{"formula": "Ba2Ga", "sg": "Pnma", "xc": "vdW-DF3-opt2", "sliding energy barrier [meV Å⁻²]": 2.04, "energy barrier for interlayer sliding at the more resistant gap if two exist [meV Å⁻²]": 2.04}
{"formula": "Sr2YN2", "sg": "R-3m", "xc": "r²SCAN+rVV10", "sliding energy barrier [meV Å⁻²]": 0.44, "energy barrier for interlayer sliding at the more resistant gap if two exist [meV Å⁻²]": 0.44}
{"formula": "2H-TaS2", "xc": "r²SCAN+rVV10", "sliding energy barrier [meV Å⁻²]": 2.02, "energy barrier for interlayer sliding at the more resistant gap if two exist [meV Å⁻²]": 2.02}
{"formula": "GaSn6Te8", "sg": "R-3", "xc": "r²SCAN+rVV10", "sliding energy barrier [meV Å⁻²]": 9.50, "energy barrier for interlayer sliding at the more resistant gap if two exist [meV Å⁻²]": 9.50}
{"formula": "1T-TiSe2", "xc": "r²SCAN+rVV10", "sliding energy barrier [meV Å⁻²]": 3.14}
{"formula": "Gd2NBr2", "sg": "P-3m1", "xc": "r²SCAN+rVV10", "sliding energy barrier [meV Å⁻²]": 1.10}
{"formula": "Sb3Se2", "sg": "C2/m", "xc": "r²SCAN+D4", "sliding energy barrier [meV Å⁻²]": 3.35}